{"compound": "NiIr5", "space_group": "No. 59", "method": "r²SCAN", "formation energy [eV/atom]": 0.0}
{"compound": "RuPdCuGe", "space_group": "No. 216", "method": "r²SCAN", "formation energy [eV/atom]": -0.2}
{"compound": "Pt4NiAl5", "space_group": "Cmmm", "method": "DFT-LDA", "remark": "doubtful: it includes the strain energy of another functional's geometry", "formation energy [eV/atom]": -0.9}
{"compound": "SrLaPt", "space_group": "No. 59", "method": "r²SCAN+rVV10", "formation energy [eV/atom]": -0.8}
{"compound": "Mo0.25Pt0.75Se2", "space_group": "No. 164", "system": "random-alloy phase", "method": "r²SCAN+rVV10", "formation energy [eV/atom]": -0.4}
{"compound": "In2AlPTe3", "space_group": "Cm", "method": "DFT-LDA", "formation energy [eV/atom]": -0.3}
{"compound": "Ta8Ir", "space_group": "I4/mmm", "method": "HSE", "formation energy [eV/atom]": -0.2}
{"compound": "MgAs2O6", "space_group": "No. 12", "method": "rMS-RPBEl", "formation energy [eV/atom]": -1.3}
{"compound": "TiPt2", "space_group": "No. 141", "method": "OFR2", "remark": "doubtful: it includes the strain energy of another functional's geometry", "formation energy [eV/atom]": -0.9}
{"compound": "LaPtCuSn2", "space_group": "No. 11", "method": "r²SCAN", "formation energy [eV/atom]": -0.8}
{"compound": "Pd5Cu2Al", "space_group": "No. 55", "method": "r²SCAN", "formation energy [eV/atom]": -0.4}
{"compound": "Fr2NaVCl6", "space_group": "No. 225", "method": "r²SCAN+U+rVV10", "formation energy [eV/atom]": -2.0}
{"compound": "CsLaGeI6", "space_group": "P312", "method": "r²SCAN+rVV10", "formation energy [eV/atom]": -1.2}
{"compound": "Ni2ZrGe2", "space_group": "I4/mmm", "method": "BEEF-vdW", "remark": "doubtful: it includes the strain energy of another functional's geometry", "formation energy [eV/atom]": -0.5}
{"compound": "CaPbTe2", "space_group": "No. 166", "method": "GGA-PBEsol", "formation energy [eV/atom]": -1.0}
{"compound": "CeAgTeS", "space_group": "No. 166", "method": "r²SCAN+rVV10", "formation energy [eV/atom]": -1.4}
{"compound": "Ag2ZnPbO4", "space_group": "No. 82", "method": "HSE", "formation energy [eV/atom]": -0.6}
{"compound": "Ga3AlP2As2", "space_group": "No. 25", "method": "DFT-LDA", "remark": "doubtful: it includes the strain energy of another functional's geometry", "formation energy [eV/atom]": -0.4}
{"compound": "Co2Ge2Si", "space_group": "No. 164", "method": "WC", "formation energy [eV/atom]": -0.3}
{"compound": "monoclinic Sr2CaWO6", "method": "r²SCAN", "formation energy [eV/atom]": -3.1}
{"compound": "Ag2HgBr3Cl", "space_group": "Cm", "method": "r²SCAN+rVV10", "formation energy [eV/atom]": -0.5}
{"compound": "C13H10N4O", "space_group": "No. 2", "method": "r²SCAN+rVV10", "formation energy [eV/atom]": 0.0}
{"compound": "Mg8Au2Ga3", "space_group": "No. 65", "method": "r²SCAN", "formation energy [eV/atom]": -0.3}
{"compound": "BaRhPd2In4", "space_group": "R-3m", "method": "r²SCAN", "formation energy [eV/atom]": -0.6}